First-principles data

Q: What does HSE06 with spin–orbit coupling give for free holes in BaI2 (barium iodide) (#189)?
A: The highest power factor over relaxation time (300 K) is 10 ×10¹⁰ W/(m K² s), the highest power factor over relaxation time (600 K) is 18 ×10¹⁰ W/(m K² s) and the highest power factor over relaxation time (900 K) is 22 ×10¹⁰ W/(m K² s).

Q: What does r2SCAN with spin–orbit coupling give for free holes in Rb2Pt3S4 (#69)?
A: The highest power factor over relaxation time (300 K) is 6.9 ×10¹⁰ W/(m K² s), the highest power factor over relaxation time (600 K) is 12 ×10¹⁰ W/(m K² s) and the highest power factor over relaxation time (900 K) is 13 ×10¹⁰ W/(m K² s).

Q: What does r2SCAN with spin–orbit coupling give for free holes in Li2PtH2 (#71) (remark: The undoped crystal's own electrons and holes change the coefficient by 10 μV/K or more up to 10²¹ per cm³ at 300 K, up to 10²¹ at 600 K and up to 10²¹ at 900 K, and the second set's often at heavier doping and lower temperature too. Those values hang on the overlap, and on giving electrons and holes the same relaxation time. r2SCAN can close a real gap. HSE06 gives these bands no gap)?
A: The highest power factor over relaxation time (300 K) is 1.1 ×10¹⁰ W/(m K² s), the highest power factor over relaxation time (600 K) is 4.6 ×10¹⁰ W/(m K² s) and the highest power factor over relaxation time (900 K) is 6.2 ×10¹⁰ W/(m K² s).

Q: What does HSE06 with spin–orbit coupling give for holes in zinc-blende GeSi (F-43m)?
A: The highest power factor over relaxation time (with a coefficient of at least 100 microvolt per K, 300 K) is 8.8 ×10¹⁰ W/(m K² s) and the highest power factor over relaxation time (with a coefficient of at least 100 microvolt per K, 600 K) is 33 ×10¹⁰ W/(m K² s).

Task: estimate the r2SCAN with spin–orbit coupling result for free holes in Au2SnF8 (#2) (remark: The undoped crystal's own electrons and holes change the coefficient by 10 μV/K or more up to 10¹⁸ per cm³ at 900 K, and the second set's often at heavier doping and lower temperature too. Those values hang on the gap, and on giving electrons and holes the same relaxation time. r2SCAN usually makes a gap too narrow. HSE06 gives these bands a gap of 3.03 eV; The holes are so heavy that they may hop rather than move in bands, which the calculation assumes).
Answer: highest power factor over relaxation time (300 K) 4.0 ×10¹⁰ W/(m K² s), highest power factor over relaxation time (600 K) 4.3 ×10¹⁰ W/(m K² s) and highest power factor over relaxation time (900 K) 4.1 ×10¹⁰ W/(m K² s)

Task: estimate the r2SCAN with spin–orbit coupling result for free holes in PdSnSe4 (#12) (remark: The undoped crystal's own electrons and holes change the coefficient by 10 μV/K or more up to 10¹⁹ per cm³ at 300 K, up to 10¹⁹ at 600 K and up to 10²⁰ at 900 K, and the second set's often at heavier doping and lower temperature too. Those values, of which some even have their sign reversed, hang on the gap, and on giving electrons and holes the same relaxation time. r2SCAN usually makes a gap too narrow. HSE06 gives these bands a gap of 0.32 eV).
Answer: highest power factor over relaxation time (300 K) 2.7 ×10¹⁰ W/(m K² s), highest power factor over relaxation time (600 K) 7.3 ×10¹⁰ W/(m K² s) and highest power factor over relaxation time (900 K) 15 ×10¹⁰ W/(m K² s)

Task: estimate the HSE06 with spin–orbit coupling result for conduction electrons in Sr2Al2SiO7 (#4).
Answer: highest power factor over relaxation time (300 K) 2.7 ×10¹⁰ W/(m K² s), highest power factor over relaxation time (600 K) 7.7 ×10¹⁰ W/(m K² s) and highest power factor over relaxation time (900 K) 14 ×10¹⁰ W/(m K² s)

Q: What does r2SCAN with spin–orbit coupling give for conduction electrons in chalcopyrite Ga0.5Al0.5P?
A: The highest power factor over relaxation time (300 K) is 11 ×10¹⁰ W/(m K² s), the highest power factor over relaxation time (600 K) is 32 ×10¹⁰ W/(m K² s) and the highest power factor over relaxation time (900 K) is 67 ×10¹⁰ W/(m K² s).

Q: What does HSE06 with spin–orbit coupling give for conduction electrons in ordered GeSe0.75S0.25 (#31)?
A: The highest power factor over relaxation time (300 K) is 15 ×10¹⁰ W/(m K² s), the highest power factor over relaxation time (600 K) is 49 ×10¹⁰ W/(m K² s) and the highest power factor over relaxation time (900 K) is 92 ×10¹⁰ W/(m K² s).

Task: estimate the HSE06 with spin–orbit coupling result for conduction electrons in Sr2La2O5 (#64).
Answer: highest power factor over relaxation time (300 K) 6.1 ×10¹⁰ W/(m K² s), highest power factor over relaxation time (600 K) 15 ×10¹⁰ W/(m K² s) and highest power factor over relaxation time (900 K) 23 ×10¹⁰ W/(m K² s)

Task: estimate the r2SCAN with spin–orbit coupling result for free holes in AgIn5Se8 (#111) (remark: The undoped crystal's own electrons and holes change the coefficient by 10 μV/K or more up to 10¹⁸ per cm³ at 600 K and up to 10¹⁹ at 900 K, and the second set's often at heavier doping and lower temperature too. Those values, of which some even have their sign reversed, hang on the gap, and on giving electrons and holes the same relaxation time. r2SCAN usually makes a gap too narrow. HSE06 gives these bands a gap of 1.18 eV).
Answer: highest power factor over relaxation time (300 K) 24 ×10¹⁰ W/(m K² s), highest power factor over relaxation time (600 K) 38 ×10¹⁰ W/(m K² s) and highest power factor over relaxation time (900 K) 43 ×10¹⁰ W/(m K² s)

Task: estimate the r2SCAN with spin–orbit coupling result for electrons in K2MgF4 (I4/mmm).
Answer: highest power factor over relaxation time (300 K) 3.2 ×10¹⁰ W/(m K² s), highest power factor over relaxation time (600 K) 8.8 ×10¹⁰ W/(m K² s) and highest power factor over relaxation time (900 K) 16 ×10¹⁰ W/(m K² s)

Task: estimate the HSE06 with spin–orbit coupling result for electrons in CdGeAsP (I212121).
Answer: highest power factor over relaxation time (with a coefficient of at least 100 microvolt per K, 300 K) 1.1 ×10¹⁰ W/(m K² s) and highest power factor over relaxation time (with a coefficient of at least 100 microvolt per K, 600 K) 2.9 ×10¹⁰ W/(m K² s)

Q: What does r2SCAN with spin–orbit coupling give for holes in Sr5P3F (P63/mcm)?
A: The highest power factor over relaxation time (300 K) is 2.3 ×10¹⁰ W/(m K² s), the highest power factor over relaxation time (600 K) is 6.2 ×10¹⁰ W/(m K² s) and the highest power factor over relaxation time (900 K) is 11 ×10¹⁰ W/(m K² s).

Q: What does r2SCAN with spin–orbit coupling give for electrons in Pt3Si (C2/m) (remark: The undoped crystal's own electrons and holes change the coefficient by 10 μV/K or more up to 10²¹ per cm³ at 300 K, up to 10²¹ at 600 K and up to 10²¹ at 900 K, and the second set's often at heavier doping and lower temperature too. Those values, of which some even have their sign reversed, hang on the overlap, and on giving electrons and holes the same relaxation time)?
A: The highest power factor over relaxation time (300 K) is 2.6 ×10¹⁰ W/(m K² s), the highest power factor over relaxation time (600 K) is 7.4 ×10¹⁰ W/(m K² s) and the highest power factor over relaxation time (900 K) is 9.1 ×10¹⁰ W/(m K² s).

Task: estimate the r2SCAN with spin–orbit coupling result for electrons in irarsite (IrAsS) (P213).
Answer: highest power factor over relaxation time (with a coefficient of at least 100 microvolt per K, 300 K) 2.8 ×10¹⁰ W/(m K² s)

Task: estimate the HSE06 with spin–orbit coupling result for free holes in Ga2SnTe (#122).
Answer: highest power factor over relaxation time (300 K) 5.7 ×10¹⁰ W/(m K² s), highest power factor over relaxation time (600 K) 20 ×10¹⁰ W/(m K² s) and highest power factor over relaxation time (900 K) 40 ×10¹⁰ W/(m K² s)

Task: estimate the r2SCAN with spin–orbit coupling result for free holes in Ba7SrTi8O24 (#107).
Answer: highest power factor over relaxation time (300 K) 13 ×10¹⁰ W/(m K² s), highest power factor over relaxation time (600 K) 27 ×10¹⁰ W/(m K² s) and highest power factor over relaxation time (900 K) 37 ×10¹⁰ W/(m K² s)

Q: What does r2SCAN with spin–orbit coupling give for conduction electrons in Bi3InO7 (#20) (remark: The undoped crystal's own electrons and holes change the coefficient by 10 μV/K or more up to 10¹⁹ per cm³ at 300 K, up to 10²⁰ at 600 K and up to 10²¹ at 900 K, and the second set's often at heavier doping and lower temperature too. Those values hang on the gap, and on giving electrons and holes the same relaxation time. r2SCAN usually makes a gap too narrow. HSE06 gives these bands a gap of 0.39 eV)?
A: The highest power factor over relaxation time (300 K) is 22 ×10¹⁰ W/(m K² s), the highest power factor over relaxation time (600 K) is 26 ×10¹⁰ W/(m K² s) and the highest power factor over relaxation time (900 K) is 16 ×10¹⁰ W/(m K² s).

Q: What does HSE06 with spin–orbit coupling give for free holes in ZnSn2F6 (#14)?
A: The highest power factor over relaxation time (300 K) is 17 ×10¹⁰ W/(m K² s), the highest power factor over relaxation time (600 K) is 26 ×10¹⁰ W/(m K² s) and the highest power factor over relaxation time (900 K) is 27 ×10¹⁰ W/(m K² s).

Task: estimate the r2SCAN with spin–orbit coupling result for free holes in CuPt-ordered In0.5Ga0.5P.
Answer: highest power factor over relaxation time (with a coefficient of at least 100 microvolt per K, 300 K) 9.1 ×10¹⁰ W/(m K² s) and highest power factor over relaxation time (with a coefficient of at least 100 microvolt per K, 600 K) 32 ×10¹⁰ W/(m K² s)

Task: estimate the HSE06 with spin–orbit coupling result for conduction electrons in NiO2 (nickel dioxide) (#166).
Answer: highest power factor over relaxation time (300 K) 25 ×10¹⁰ W/(m K² s), highest power factor over relaxation time (600 K) 63 ×10¹⁰ W/(m K² s) and highest power factor over relaxation time (900 K) 96 ×10¹⁰ W/(m K² s)

Task: estimate the HSE06 with spin–orbit coupling result for free holes in BaPtTeO6 (#149) (remark: The holes are so heavy that they may hop rather than move in bands, which the calculation assumes).
Answer: highest power factor over relaxation time (300 K) 7.3 ×10¹⁰ W/(m K² s), highest power factor over relaxation time (600 K) 12 ×10¹⁰ W/(m K² s) and highest power factor over relaxation time (900 K) 13 ×10¹⁰ W/(m K² s)

Task: estimate the HSE06 with spin–orbit coupling result for free holes in BaAg2GeS4 (#121).
Answer: highest power factor over relaxation time (with a coefficient of at least 100 microvolt per K, 300 K) 3.1 ×10¹⁰ W/(m K² s), highest power factor over relaxation time (with a coefficient of at least 100 microvolt per K, 600 K) 8.6 ×10¹⁰ W/(m K² s) and highest power factor over relaxation time (with a coefficient of at least 100 microvolt per K, 900 K) 23 ×10¹⁰ W/(m K² s)